Li2AgUBr8 in P-1 by r²SCAN+U → formation energy -1.32 eV/atom
FeNb3S6 in P6322 by r2SCAN → largest spin moment within a sphere 3.26 μB, best other order less best altermagnet -50 meV per magnetic atom [experiment: ordered moment = 3.8 μB (for Fe, 4.2 K)]
KSrBiTeO6 in P2_1 by HSE06 → calculated least direct gap 3.59 eV
ZnInGeAs3 in Cm, absolute temperature 300 K by r²SCAN+rVV10 → lattice thermal conductivity 14 W/(m K), isotopically pure lattice thermal conductivity 14 W/(m K), lattice thermal conductivity in 100 nm grains 5.8 W/(m K), lattice thermal diffusivity 8.6 mm²/s, isochoric heat capacity 1.61 MJ/(m³ K), heat capacity weighted anharmonic linewidth percent of frequency 0.99
orthorhombic Bi2Se3, (001) biaxial strain, ε = +1.5% by PBEsol (remark: doubtful) → hole mass (harmonic mean over directions) 0.327 m_e [experiment: unstrained Bi2Se3 (R-3m): hole mass = 0.25 m_e (cyclotron mass, B perpendicular to c)]
La3Pd7Sb4 in C2/m by r2SCAN → states at the Fermi level per eV per atom of its element (La 5d) 0.42, states at the Fermi level per eV per atom of its element (La 4f) 0.072, states at the Fermi level per eV per atom of its element (Pd 4d) 0.33, states at the Fermi level per eV per atom of its element (Sb 5s) 0.032, states at the Fermi level per eV per atom of its element (Sb 5p) 0.57
AgHgSF in Pmma by r2SCAN → mean Bader basin volume (Ag) 20.6 Å³, mean Bader basin volume (Hg) 26.7 Å³, mean Bader basin volume (S) 22.5 Å³, mean Bader basin volume (F) 17.1 Å³
LiCuMgS2 in Pccm by r2SCAN → nearest neighbours (Cu–S) 2.12 Å, nearest neighbours (Mg–S) 2.48 Å, nearest neighbours (Li–S) 2.55 Å
YbRu2P2 in I4/mmm by r2SCAN → states at the Fermi level per eV per atom of its element (Yb 5d) 0.27, states at the Fermi level per eV per atom of its element (Yb 4f) 0.88, states at the Fermi level per eV per atom of its element (Ru 4d) 0.34, states at the Fermi level per eV per atom of its element (P 3p) 0.11
Pb2ZrTiO6 in Cm by GW (G0W0@r²SCAN) → calculated band gap 4.32 eV
MnPt7 in I4/mmm by r2SCAN → magnetic moment 0.00 μB/atom
Mg2Rh5GaP2 in P4/mbm by r2SCAN → resistivity times mean free path along worst axis 45.5 ×10⁻¹⁶ Ω m²
TaV2Mn in Immm by MACE-MPA-0 (machine-learned potential) → lowest optical phonon at the zone centre (negative if imaginary) 127.2 cm⁻¹
NiRh2Pt in P4mm by r²SCAN+SOC → orbital moments (spins along c, Ni) 0.052 μB
B-Ta2O5 in C2/c, F on O's site, site 8f at 0.11 0.45 0.97, in the growth that favours it most by r²SCAN with HSE06 band edges (remark: further charges may be stable) → formation energy with Fermi level at valence band top (charge +1) -3.67 eV, formation energy with Fermi level at valence band top (charge 0) 0.54 eV
CsCdAs in C2/m by r2SCAN → lowest optical phonon at the zone centre (negative if imaginary) 25.94 cm⁻¹
Sr2Sb2O7 weberite by r2SCAN → magnetic moment 0.00 μB/atom
PbZrO3 in R-3c, hole-type charge carriers by HSE06+SOC → highest power factor over relaxation time (300 K) 12 ×10¹⁰ W/(m K² s), highest power factor over relaxation time (600 K) 31 ×10¹⁰ W/(m K² s), highest power factor over relaxation time (900 K) 50 ×10¹⁰ W/(m K² s)
La2Zn7Al in P-4m2 by r2SCAN → mean Bader charge (La) 1.49 e, mean Bader charge (Zn) -0.52 e, mean Bader charge (Al) 0.63 e
NiNbO4 in I4_1md by r²SCAN+U → shear modulus 85.3 GPa, Young's modulus 221 GPa, Poisson ratio 0.30, density 5.56 g/cm³, hydrostatic bulk modulus 179 GPa, universal anisotropy index 1.6
Er3Fe5O12 in Ia-3d by r²SCAN+U → mean Bader charge (Er) 2.24 e, mean Bader charge (Fe) 1.84 e, mean Bader charge (O) -1.33 e
Ca3AcTi4O12 in Pm by r²SCAN+U → states at Fermi level with spin-orbit coupling 0.15 per eV per atom
hexagonal Pd2Ge in P-62m, aluminum incorporated on the palladium sublattice (4-fold site), 5.56% Al-doped by r²SCAN+SOC → density of states within about 0.4 eV of the Fermi level 0.209 states/eV per atom
PbCdSn2Se4 in C2/m, (010) biaxial strain, ε = +3% by PBEsol → lowest optical phonon at the zone centre (negative if imaginary) -39.56 cm⁻¹
TaNb3Pt2Si4 in Cm by PBEsol → calculated band gap 0.00 eV
kappa-Al2O3, sulfur incorporated on the oxygen sublattice, Wyckoff 4a (0.02, 0.82, 0.13), at the chemical potential limit that most favors the defect by r²SCAN with HSE06 band edges (remark: further charges may be stable) → formation energy with Fermi level in mid gap 2.72 eV
Ba8Bi3PBr4 in R-3m by r²SCAN+rVV10 → formation energy -1.73 eV/atom
Sm2TmIn3Te6 in C2/m by r²SCAN+rVV10 → volume 33.6 Å³/atom
I4/mcm Mo2B(001) on F-43m GaP(110), fit 2 by r²SCAN+rVV10 → shortest distance across 2.36 Å, interface dipole 0.120 eV
BiScO2 in R-3 by r²SCAN+rVV10 → volume 17.6 Å³/atom
Mo4O11 in Pnma, (011) surface, ending in half a plane of O over MoO by r2SCAN → tensile surface stress averaged over directions 0.7 N/m
AgAsTeO6 in P-31c, silicon incorporated on the arsenic sublattice, in equilibrium with the host's decomposition products by r²SCAN with HSE06 band edges (remark: further charges may be stable) → formation energy with Fermi level in mid gap 1.24 eV